Simulation summary

According to r2SCAN, Ga2 Re3 (P-3m1) has a net magnetic moment of 0.00 μB per formula unit.
At the r2SCAN level, Mg3 Ru1 Tb2 (P4/mmm) (remark: 4f moments left out) shows a net magnetic moment of 0.00 μB per formula unit.
According to LDA, O8 Ti1 V2 W1 (Pm) (remark: another spin order may be lower) has a net magnetic moment of 3.22 μB per formula unit.
According to r2SCAN+rVV10, Ag3 Cs6 Sb1 Ta2 Te12 (Cc) has a net magnetic moment of 0.00 μB per formula unit.
According to r2SCAN+rVV10, LiLaSiSe4 (Ama2) has a net magnetic moment of 0.00 μB per formula unit.
At the r2SCANh level, Bi11 Nb1 O48 Sc12 (C2) shows a net magnetic moment of 0.00 μB per formula unit.
At the vdW-DF2 level, Ce1 F1 S1 (P4/nmm) shows a net magnetic moment of 1.00 μB per formula unit.
At the r2SCAN+rVV10 level, CuSnO3 (Pmma) (remark: another spin order may be lower) shows a net magnetic moment of 1.0 μB per formula unit.
At the r2SCAN level, Al2 Co1 Fe1 (Pmma) shows a net magnetic moment of 0.00 μB per formula unit.
At the r2SCAN+SOC level, Cr1 Fe2 V1 (F-43m) (remark: doubtful; another spin order may be lower) shows a net magnetic moment of 2.9 μB per formula unit.
According to r2SCAN, Ba2 Sn1 Tl3 (P3m1) has a net magnetic moment of 0.00 μB per formula unit.
According to r2SCAN, O5 Sb1 V1 (Cc) has a net magnetic moment of 0.00 μB per formula unit.
At the LDA level, Mn1 O3 Pb2 (Immm) (remark: not the ground state) shows a net magnetic moment of 3.42 μB per formula unit.
At the r2SCAN level, Mg2SeS (P-4m2) shows a net magnetic moment of 0.00 μB per formula unit.
According to r2SCAN, Cr1 Fe3 Rh6 (P21/m) has a net magnetic moment of 9.94 μB per formula unit.
According to r2SCAN, H6 Li1 Mn1 Ti1 (F-43m) has a net magnetic moment of 0.00 μB per formula unit.
At the r2SCAN+rVV10 level, Br1 Sb1 Te1 (P3m1) shows a net magnetic moment of 0.00 μB per formula unit.
According to r2SCAN, Ge2 La3 N11 Si2 Ti2 (Pba2) has a net magnetic moment of 0.00 μB per formula unit.
At the r2SCAN+rVV10 level, F4 Ga1 K3 (R3m) shows a net magnetic moment of 0.00 μB per formula unit.
According to r2SCAN+U, Ca5 Cr3 O13 (P1) has a net magnetic moment of 2.00 μB per formula unit.
According to PBEsol, Ir1 Ni5 (P-62m) has a net magnetic moment of 3.79 μB per formula unit.
According to r2SCAN+rVV10, Mn1 Re1 Ta2 (Fm-3m) has a net magnetic moment of 0.00 μB per formula unit.
According to r2SCAN, B1 Mg1 Na1 O3 (C2/c) has a net magnetic moment of 0.00 μB per formula unit.
According to optB86b-vdW, F6 N1 O1 Ru1 Sc1 (Ima2) has a net magnetic moment of 0.00 μB per formula unit.